DFT results

tetragonal PdGaCrO6 (space group #102), temperature: 300 K by DFT-r2SCAN => force from third-order IFCs as % of that from second-order IFCs at classical thermal displacements 13, percentage contribution of four-phonon processes to the scattering of heat-carrying phonons 4, percentage contribution of tunneling to thermal conductivity 3
monoclinic Ba4Mg(CN2)4F2 (space group #14), temperature: 300 K by DFT-r2SCAN => force from third-order IFCs as % of that from second-order IFCs at classical thermal displacements 17
rhombohedral Na2Mg(CO3)2 (space group #148), temperature: 300 K by DFT-r2SCAN => force from third-order IFCs as % of that from second-order IFCs at classical thermal displacements 14
rhombohedral KPaAs2 (space group #166), temperature: 600 K by r²SCAN+rVV10 => force from third-order IFCs as % of that from second-order IFCs at classical thermal displacements 28, percentage contribution of four-phonon processes to the scattering of heat-carrying phonons 14, percentage contribution of tunneling to thermal conductivity 2
trigonal AlGeTe3 (space group #162), temperature: 300 K by r²SCAN+rVV10 => force from third-order IFCs as % of that from second-order IFCs at classical thermal displacements 18, percentage contribution of four-phonon processes to the scattering of heat-carrying phonons 5, percentage contribution of tunneling to thermal conductivity 4
alpha-cadmium(II) chromate, temperature: 600 K by DFT-r2SCAN => force from third-order IFCs as % of that from second-order IFCs at classical thermal displacements 20, percentage contribution of four-phonon processes to the scattering of heat-carrying phonons 31, percentage contribution of tunneling to thermal conductivity 20
monoclinic Y4N2SeS2 (space group #12), temperature: 300 K by DFT-r2SCAN => force from third-order IFCs as % of that from second-order IFCs at classical thermal displacements 15, percentage contribution of four-phonon processes to the scattering of heat-carrying phonons 10, percentage contribution of tunneling to thermal conductivity 2
tetragonal Ba4Sn3O10 (space group #139), temperature: 600 K by DFT-r2SCAN => force from third-order IFCs as % of that from second-order IFCs at classical thermal displacements 22, percentage contribution of four-phonon processes to the scattering of heat-carrying phonons 15, percentage contribution of tunneling to thermal conductivity 19